formula  symmetry  method  result
Cl3 K1 Ti1  P6<sub>3</sub>/mmc  r2SCAN  volume of the conventional unit cell 243.8 Å³; number of formula units Z 2; volume per atom 24.38 Å³
Ag8HgIn8GeTe7S7  P1  HSEsol  volume of the unit cell (32 atoms) 905.0 Å³
CdHgTe2  P-4m2  PBEsol  volume of the unit cell 137.7 Å³; number of formula units Z 1
gallium monotelluride (GaTe)  P6<sub>3</sub>/mmc  r2SCAN  volume of the conventional unit cell (Z = 4) 255.1 Å³
ordered Hg<sub>0.5</sub>Cd<sub>0.5</sub>O  Cm  r2SCAN  conventional cell volume 633.2 Å³; number of atoms in the cell 40
Cs2SnCl4I2  I4/mmm  HSE06  volume of the unit cell 692.4 Å³; number of atoms in the cell 18; volume per atom 38.47 Å³
Sb2 Si1 Zn1  I-42d  HSE06  unit cell volume 441.1 Å³; number of formula units Z 4; volume per atom 27.57 Å³
Ge2 Ir2 La1  P4/nmm  PBEsol  cell volume (10 atoms) 183.5 Å³
FeB-type thorium monosilicide  -  optB88-vdW  volume of the unit cell (8 atoms) 196.3 Å³
scandium(III) fluoride (ScF<sub>3</sub>)  P-31c  r2SCAN  unit-cell volume 223.5 Å³; number of formula units Z 4
Ag2 Ge1 Hg1 S1 Se3  P1  r2SCAN+rVV10  unit cell volume 197.0 Å³; number of atoms in the cell 8; volume per atom 24.63 Å³
La3Sc2AlO9  C2/c  r2SCAN  unit cell volume (60 atoms) 748.2 Å³
Cd3 Pt1  C2/m  r2SCAN  unit cell volume (Z = 2) 150.2 Å³
C2 N2 O6 S2  C2/c  HSE06+D3(BJ)  conventional cell volume (48 atoms) 629.1 Å³; volume per atom 13.11 Å³
Co3 Ir1  P-6m2  PET-OMat-S (machine-learned potential)  volume of the conventional unit cell 48.31 Å³; number of formula units Z 1; volume per atom 12.08 Å³
orthorhombic calcium dibromide  -  PET-OMATPES (a learned potential that was trained on r2SCAN), at its own relaxed structure and not DFT's  cell volume (Z = 2) 198.4 Å³